First-principles data

As2Ga3N (Imm2) | DFT (r2SCAN) | volume of the unit cell (12 atoms) 220.2 Å³ | volume per atom 18.35 Å³
Ag16Al7Ga8HgTe32 (I-4) | r2SCAN+rVV10 | volume of the conventional unit cell 3890 Å³ | number of atoms in the cell 128
Li2TiF6 (P-31m) | PET-MAD-S 1.6+D3(BJ) (machine-learned potential) | conventional cell volume 88.77 Å³ | number of formula units Z 1 | volume per atom 9.864 Å³
Mg2RuAl3 (P63/mmc) | DFT (r2SCAN) | unit cell volume (12 atoms) 200.5 Å³
AcHO (R-3m) | r2SCAN+D3(BJ) | volume of the unit cell (hexagonal axes) 309.6 Å³ | number of atoms in the cell 18
AgClNiSb (R3m) | DFT-LDA | cell volume (hexagonal axes) 223.3 Å³ | number of atoms in the cell 12
KTi9Ta3C8O6 (P31m) | DFT (r2SCAN) | unit cell volume 340.2 Å³ | number of formula units Z 1
Mn2N4V (Fd-3m) | DFT (r2SCAN) | unit cell volume (56 atoms) 548.8 Å³